Formula & Symmetry & Theory & Result \\
\hline
Zn$_4$SnTe$_5$ & R-3m & PET-OMAD-S (machine-learned potential) & cell volume V (hexagonal axes) 722.3 Å³; number of formula units Z 3; volume per atom 24.08 Å³ \\
MgInSb & P4/nmm & r2SCAN+rVV10 & cell volume V 161.4 Å³; number of atoms in the cell 6; volume per atom 26.90 Å³ \\